1. Y5Pb3 (P63/mcm): r²SCAN ħω_p 1.57 eV, rms electron group velocity at EF 2.36 ×10⁵ m/s, ρ0 × λ 50.7 ×10⁻¹⁶ Ω m², min. plasma freq. 1.45 eV, highest plasma frequency ωp in any direction 1.79 eV, electrical resistivity times electron mean free path (ρ·λ) for transport along the best axis 37.6 ×10⁻¹⁶ Ω m²